First-principles data

formula, symmetry, method, result
tetragonal IrSi3Th, I4mm, DFT-r2SCAN, V_zz at the Th nucleus 6.13 ×10²¹ V/m²; electric field gradient asymmetry η at the thorium nucleus 0.00; modulus of the thorium nuclear quadrupole coupling e²Qq/h 461 MHz; highest Th NQR frequency 138 MHz
Rb3CrO3F3, R3, DFT-r2SCAN, minimum optical phonon frequency ω_min at the Γ point (imaginary modes negative) 58.30 cm-1
orthorhombic Pt4Zr, Imma, DFT-r2SCAN, ρ × λ (worst axis) 22.7 ×10⁻¹⁶ Ω m²
Hf2ZrC2, R-3m, PBEsol + spin-orbit coupling, median phonon energy weighted by contribution to the resistivity at 77 K 16 meV
monoclinic Pu2Te6Tl3U, C2/m, r2SCAN+rVV10, Tl 6s electron count per atom (filled states) 1.9; normalized first moment of the occupied Tl 6s projected density of states about the VBM -5.21 eV; Tl 6p electron count per atom (filled states) 1.0; U 6d electron count per atom (filled states) 2.1; U 5f electron count per atom (filled states) 3.1; normalized first moment of the occupied U 5f projected density of states about the VBM -0.30 eV
orthorhombic LaPd4Zn, Cmmm, SevenNet-0 (machine-learned potential), cell volume per atom 19 A^3/atom
monoclinic AsGe2Hg2P3, C2, DFT-r2SCAN, inverse volume compressibility 70.6 GPa
triclinic FMn6O11, P1, r2SCAN+U, splitting between the top valence band and the next same-spin band 0.81 eV
monoclinic FeS8Zr4, C2/m, DFT-r2SCAN, NN Fe–S separation 2.51 angstrom; NN Zr–S separation 2.54 angstrom
triclinic Ag5AsSe4, P1, HSE06 + spin-orbit coupling, "Seebeck coefficient along the most conductive principal axis at 900 K without doping -202 μV K⁻¹; thermoelectric power of the undoped crystal along its second-best conducting axis at 900 K -757 μV K⁻¹; S (undoped, third-best conducting axis, 900 K) -481 μV K⁻¹"
orthorhombic CuNSc3, Imma, DFT-r2SCAN, reflectance at a wavelength of 450 nm 39 %; reflectance at a wavelength of 550 nm 41 %; reflectance at a wavelength of 633 nm 41 %; reflectance at a wavelength of 650 nm 41 %
monoclinic Sn2O3 (tin sesquioxide), C2/m, r2SCAN+rVV10 and r2SCAN, frequency of the strongest IR mode 406 cm-1; integrated IR intensity (strongest peak) 932 km/mol; sum of infrared (IR) band intensities 3952 km/mol; maximum polar-mode LO frequency ω_LO 705 cm-1